DFT results

When Mn2CoNi2PtAl2 (P-4m2) is calculated with r²SCAN, the R at λ = 450 nm is 39 %, the R at λ = 550 nm is 48 %, the R at λ = 633 nm is 44 % and the R at λ = 650 nm is 44 %.

When ScMgB (P-3m1) is calculated with r²SCAN, the bulk resistivity times mean free path along the axis where the product is largest is 24.5 ×10⁻¹⁶ Ω m².